Computed values

Task: estimate the DFT (PBEsol) result for SnZrSr2O6 (No. 87).
Answer: volume of the conventional unit cell (Z = 2) 270.2 Å³ and volume per atom 13.51 Å³

Task: estimate the DFT (PBE) result for Ga4Sb3As (No. 8).
Answer: unit cell volume (16 atoms) 454.9 Å³ and volume per atom 28.43 Å³

Task: estimate the DFT (PBEsol) result for Na4BaO3 (P-6m2).
Answer: cell volume V (16 atoms) 252.5 Å³

Q: What does DFT (PBEsol) give for CsCl-type LuHg (Pm-3m)?
A: The unit-cell volume (Z = 1) is 46.39 Å³.

Q: What does r2SCAN meta-GGA give for Nb4AgLi5O8 (No. 166)?
A: The conventional cell volume (hexagonal axes) is 557.3 Å³ and the number of formula units Z is 3.

Q: What does PET-OMat-S (machine-learned potential) give for Mo5Nb3 (No. 38)?
A: The cell volume is 266.3 Å³ and the number of atoms in the cell is 16.

Task: estimate the SevenNet-0+D3(BJ) (machine-learned potential) result for hafnium titanate (No. 8).
Answer: volume of the conventional unit cell 320.4 Å³ and number of atoms in the cell 24

Q: What does HSE06 hybrid DFT give for HgCd2Te3 (No. 44)?
A: The cell volume V (12 atoms) is 424.1 Å³ and the volume per atom is 35.34 Å³.